Calculated properties

Cl incorporated on the S sublattice in metacinnabar (mercuric sulfide) (in the growth that favours it most) was studied in r2SCAN+rVV10 with HSE06 band edges, where its formation energy with Fermi level in mid gap equals -0.24 eV.